Calculated properties

- Al6NiIrCo4 (space group P4mm): r²SCAN+rVV10 (remark: doubtful) unit cell volume (12 atoms) 141.0 Å³
- Ga2AlAg3O6 (space group C2/m): CHGNet 0.3.0 (machine-learned potential) unit cell volume (Z = 2) 291.9 Å³, volume per atom 12.16 Å³
- GaRbBr6 (space group P1): DFT-r2SCAN volume of the conventional unit cell (8 atoms) 313.1 Å³, volume per atom 39.13 Å³
- CrMgLa2O6 (space group P-1): r²SCAN+U unit-cell volume 117.7 Å³, number of atoms in the cell 10
- chrysoberyl (beryllium aluminate): DFT-HSE06 volume of the unit cell 227.1 Å³, number of formula units Z 4
- Ti4N3 (space group R-3m): DFT-r2SCAN cell volume V (hexagonal axes, 21 atoms) 224.9 Å³
- AlInSb2 (space group R3m): PET-MAD-S 1.6+D3(BJ) (machine-learned potential) cell volume V (hexagonal axes) 379.4 Å³, number of formula units Z 3
- Se2S (space group C2): HSE06+D3 unit cell volume 175.7 Å³, number of atoms in the cell 6, volume per atom 29.29 Å³
- Fe2Mn (space group Fmmm): PET-OMat-S (machine-learned potential) unit cell volume (Z = 4) 134.8 Å³
- Zn7CdTe8 (space group R3m): bond-order (force field) volume of the conventional unit cell (hexagonal axes) 1350 Å³, number of formula units Z 3
- LaCaSr14 (space group P4/mmm): DFT-r2SCAN volume of the unit cell 878.6 Å³, number of atoms in the cell 16, volume per atom 54.91 Å³
- PbRaSO6 (space group P312): PET-MAD-S 1.6 (machine-learned potential) volume of the conventional unit cell (9 atoms) 135.7 Å³
- Nb2VAlO8 (space group Cm): DFT-HSE06 volume of the unit cell (Z = 2) 292.5 Å³
- ScYSe3 (space group P63/mmc): r²SCAN+rVV10 unit cell volume 276.9 Å³, number of atoms in the cell 10
- K3I2 (space group P-3m1): DFT-PBE unit-cell volume (5 atoms) 270.8 Å³
- silver aluminum telluride (space group I-42d): r²SCAN+D3 unit cell volume 482.7 Å³, number of atoms in the cell 16, volume per atom 30.17 Å³
- Al3CuAs2S2 (space group P-4m2): DFT-HSE06 unit cell volume (Z = 1) 165.5 Å³
- tetragonal SrTiO3 (space group I4/mcm): rigid-ion Morse (force field) (remark: doubtful) cell volume 241.4 Å³, number of formula units Z 4
- CaBiFeO4 (space group Pca21): r²SCAN+U unit cell volume (Z = 4) 370.2 Å³
- osmium (space group P63/mmc): optB86b-vdW unit cell volume 28.33 Å³, number of atoms in the cell 2
- ScVAs (space group I4/mmm): DFT-r2SCAN unit cell volume 198.0 Å³, number of formula units Z 4, volume per atom 16.50 Å³
- Sr4GeTeI2 (space group P2/m): PBE0 conventional cell volume 312.8 Å³, number of atoms in the cell 8
- vanadium pentoxide (space group P1): r²SCAN+rVV10 volume of the unit cell (7 atoms) 92.12 Å³
- CuAu-ordered Ga2AsSb (space group P-4m2): PET-OMat-S (machine-learned potential) volume of the unit cell 107.5 Å³, number of formula units Z 1, volume per atom 26.86 Å³